Co4Cu3Ni intermetallic (No. 71); DFT-r2SCAN; cell volume (16 atoms) 177.4 Å³; volume per atom 11.09 Å³